With r2SCAN, we obtain for FeNiRh2Pt (space group P21/m) a plasma energy of 2.89 eV, a Fermi-surface rms average of v$_{F}$ of 2.48 ×10⁵ m/s, a resistivity–mean free path product (ρλ) of 16.3 ×10⁻¹⁶ Ω m², a plasma frequency along the direction where it is lowest of 2.38 eV, an ω$_{p}$,max of 3.45 eV and a figure of merit ρλ along the optimal transport axis of 12.3 ×10⁻¹⁶ Ω m².